BiRuO₄ (space group C2/c, monoclinic)
functional: r2SCAN
shear modulus: 63.4 GPa
Young's modulus of elasticity: 158 GPa
Poisson coefficient: 0.25
density ρ: 8.35 g/cm³
modulus of hydrostatic compression: 90.5 GPa
AU: 2.4

Zr₂Ni₂Ag (space group P4/mbm, tetragonal)
functional: r2SCAN
C11: 212 GPa
C12: 98.9 GPa
C13: 116 GPa
C33: 198 GPa
C44: 55.3 GPa
C66: 67.9 GPa

Ba₃AlGe₃ (space group Imm2, orthorhombic)
functional: r2SCAN
formation energy from the elements: -0.64 eV per atom

RaCaFe₄O₈ (space group P3̄1m, trigonal)
functional: r²SCAN+U
energy above the convex hull: 0.0 meV per atom
density ρ: 5.17 g/cm³
formation enthalpy with spin-orbit coupling: -2.174 eV per atom